P$_3$Cl$_{14}$Br (space group No. 87) by PET-OMAD-S+D3(BJ) (machine-learned potential) → cell volume V (Z = 2) 861.0 Å³
zinc blende SiSn by DFT (r2SCAN) → volume of the conventional unit cell 217.6 Å³, number of formula units Z 4
MgV$_6$O$_{15}$ (space group No. 8) by DFT (r2SCAN) → conventional cell volume (44 atoms) 533.7 Å³
WTaPt$_2$ (space group No. 12) by PET-OMat-S (machine-learned potential) → unit-cell volume (8 atoms) 127.8 Å³
LaTiSi$_2$ (space group No. 31) by DFT-PBE → unit cell volume 158.8 Å³, number of formula units Z 2
Ni$_4$AgSb (space group No. 12) by DFT (LDA) → volume of the conventional unit cell 150.6 Å³, number of atoms in the cell 12, volume per atom 12.55 Å³
Sc$_2$O$_2$S (space group No. 139) by RPBE → volume of the unit cell (Z = 2) 147.6 Å³
B2 SrCd by PET-OMAD-S (machine-learned potential) → volume of the unit cell (Z = 1) 62.42 Å³, volume per atom 31.21 Å³
Mg$_2$PdAg (space group No. 123) by DFT (LDA) → cell volume V 63.72 Å³, number of atoms in the cell 4, volume per atom 15.93 Å³
GeSbS3 (space group R3m) by r2SCAN+rVV10 → cell volume V (hexagonal axes) 324.9 Å³, number of formula units Z 3
Ti$_4$N (space group No. 65) by DFT (r2SCAN) → volume of the unit cell (10 atoms) 145.8 Å³, volume per atom 14.58 Å³
RbKOsO$_2$F$_4$ (space group No. 8) by DFT (LDA) → unit-cell volume 253.9 Å³, number of formula units Z 2
TlPaF$_6$ (space group No. 10) by DFT (r2SCAN) → volume of the unit cell 135.7 Å³, number of atoms in the cell 8
Na2TiCl6 (space group Fm-3m) by DFT (LDA) → unit cell volume (Z = 4) 792.4 Å³
Li4Co3H12 (space group Im-3m) by DFT (r2SCAN) → unit cell volume (Z = 2) 255.0 Å³
ScRhCuSi2 (space group I-4m2) by DFT-PBEsol → unit cell volume 147.2 Å³, number of atoms in the cell 10
Rb$_2$AgTeH (space group No. 123) by vdW-DF2 → volume of the unit cell 163.3 Å³, number of atoms in the cell 5, volume per atom 32.66 Å³
InAlPAs (space group No. 156) by PET-OMAD-S (machine-learned potential) → unit cell volume 96.27 Å³, number of formula units Z 1
InGa3S6 (space group P1) by PET-OMat-S+D3(BJ) (machine-learned potential) → cell volume 222.5 Å³, number of atoms in the cell 10, volume per atom 22.25 Å³
InAlSb$_2$ (space group No. 160) by DFT (r2SCAN) → volume of the conventional unit cell (hexagonal axes) 387.2 Å³, number of formula units Z 3, volume per atom 32.27 Å³
Li$_3$MnCuAs$_2$ (space group No. 62) by DFT (r2SCAN) → unit cell volume (Z = 4) 458.1 Å³
zinc blende InN by DFT (r2SCAN) → unit-cell volume (8 atoms) 125.0 Å³
Bi$_2$HgO$_2$SeS (space group No. 25) by DFT (r2SCAN) → conventional cell volume 141.8 Å³, number of formula units Z 1, volume per atom 20.25 Å³
Pt3Ni2GeSi4 (space group Amm2) by DFT-PBEsol → cell volume V 288.3 Å³, number of formula units Z 2, volume per atom 14.42 Å³
LuTi$_2$Ga$_4$ (space group No. 139) by hybrid DFT (HSE06) → unit-cell volume (14 atoms) 242.2 Å³
Mg$_2$Pd$_2$Ag$_3$Au$_9$ (space group No. 5) by DFT (r2SCAN) → unit cell volume 545.6 Å³, number of atoms in the cell 32
AgAlS$_2$ (space group No. 166) by r2SCAN+D3(BJ)-ATM → unit cell volume (hexagonal axes) 233.0 Å³, number of formula units Z 3
LaFe$_5$P$_3$ (space group No. 63) by DFT (r2SCAN) → volume of the unit cell (36 atoms) 518.8 Å³
HfTiPd$_4$ (space group No. 51) by DFT-PBEsol → unit-cell volume 375.6 Å³, number of formula units Z 4
AgAu$_6$Sn$_5$ (space group No. 156) by DFT-PBEsol → cell volume (Z = 1) 252.8 Å³
CFN (space group I4mm) by rVV10 → unit cell volume 95.03 Å³, number of atoms in the cell 6
SrZnGa (space group No. 187) by DFT (r2SCAN) → volume of the unit cell 74.70 Å³, number of atoms in the cell 3